First-principles data

KGaSnTe3 [Cmcm, orthorhombic]; r²SCAN+rVV10; plasma frequency 1.23 eV; Fermi velocity v_F (rms) 5.94 ×10⁵ m/s; resistivity–mean free path product (ρλ) 206 ×10⁻¹⁶ Ω m²; ħω_p,min 0.44 eV; ħω_p (max) 1.88 eV; ρ_0λ along the best axis 95.0 ×10⁻¹⁶ Ω m²
Li2MgPt2Si2 [R-3m, rhombohedral]; r2SCAN; plasma frequency 6.33 eV; Fermi velocity v_F (rms) 9.61 ×10⁵ m/s; resistivity–mean free path product (ρλ) 12.5 ×10⁻¹⁶ Ω m²; ħω_p,min 2.00 eV; ħω_p (max) 7.62 eV; ρ_0λ along the best axis 8.73 ×10⁻¹⁶ Ω m²